Compound & Space group & System & Theory & Calculated density [g/cm³] & E$_{coh}$ [eV per atom] \\
\hline
Cl$_{2}$FLa & C2/c & spin-restricted & r²SCAN & 3.94 & 5.20 \\